Calculated properties

| Crystal | Symmetry | Case | experimental value | Method | Theoretical band gap [eV] |
|---|---|---|---|---|---|
| PbCd2Ni2O6 | C2/m | - | - | HSE | 1.6 |
| HgMg2Se3 | Cmc2_1 | - | - | HSE | 2.3 |
| Al3Co4Ge | P4/mmm | -3% biaxial strain in the (001) plane, other dimensions held | - | LDA | 0.0 |
| Nb2Ti2CN3 (010) surface | C2/m | 7.6 Å film | - | HSEsol | 0.0 |
| ordered TaTe1.5S0.5 | P-1 | - | - | HSE | 0.0 |
| cobalt sulfate | Pmn2_1 | - | - | HSE | 4.7 |
| Rb5I3Br2 | C2/m | - | - | HSE | 4.9 |
| SnTiHfO6 | P4_2nm | - | - | r²SCAN | 2.5 |
| Na4LaSc3Se8 | R-3m | - | - | r²SCAN | 1.8 |
| bornhardtite (tricobalt tetraselenide) | - | - | - | HSE | 1.2 |
| Sn3HgCs2Se8 | P2_12_12_1 | - | band gap = 1.96 eV (orthorhombic) | LDA | 0.8 |
| In2PdTi3 | P4/mmm | - | - | r²SCAN | 0.0 |
| AgCoSe2O8 | C2/m | - | - | HSE | 1.0 |
| C9H6Cu3O9 | P2_1/m | - | - | HSE | 3.9 |
| C8H20Cu2I2N4S4 | P-1 | -0.75% biaxial strain in the (010) plane | - | DSH+SOC | 4.9 |
| Ba3PN | P6_3/mmc | - | - | HSE | 1.5 |